Computed values

r²SCAN predicts that RhCo6Pd (P-6m2) has a net spin moment of 1.54 Bohr magnetons per atom.
rev-vdW-DF2 predicts that Sc3Zr2N4 (P-3m1) has a net spin moment of 0.00 Bohr magnetons per atom.
r²SCAN gives DyAgSi (P-62m) (remark: 4f moments left out) a net spin moment of 0.00 Bohr magnetons per atom.
r²SCAN predicts that YIrO4 (P21/c) has a net spin moment of 0.00 Bohr magnetons per atom.
r²SCAN gives HfZrCo (Ima2) a net spin moment of 0.00 Bohr magnetons per atom.
r²SCAN predicts that Sc2Fe3Ga (R-3m) has a net spin moment of 0.00 Bohr magnetons per atom.
r²SCAN predicts that CrMnFeAs (F-43m) has a net spin moment of 0.49 Bohr magnetons per atom.
r²SCAN+rVV10 gives Bi2CuInO6 (P2/c) a net spin moment of 0.00 Bohr magnetons per atom.
r²SCAN gives ErTa2N4 (Cmcm) (remark: 4f moments left out) a net spin moment of 0.00 Bohr magnetons per atom.
HSE06+D3 predicts that zinc blende MgTe has a net spin moment of 0.00 Bohr magnetons per atom.
HISS predicts that Cd2MnS3 (P63mc) (remark: not the ground state) has a net spin moment of 0.83 Bohr magnetons per atom.
DFT-LDA predicts that Mn3Ir (111) (Pm-3m) (d_slab = 8.2 Å) (remark: doubtful) has a net spin moment of 0.00 Bohr magnetons per atom.
r²SCAN+U predicts that UNbO5 (P2221) has a net spin moment of 0.00 Bohr magnetons per atom.
r²SCAN+rVV10 predicts that Dy4GeTe3 (Cmmm) (remark: 4f moments left out) has a net spin moment of 0.00 Bohr magnetons per atom.
DFT-LDA gives LiCoFeO3 (C2) a net spin moment of 0.18 Bohr magnetons per atom.
rVV10 gives OsHBr6 (C2/m) (under an applied pressure of 8 GPa) a net spin moment of 0.00 Bohr magnetons per atom.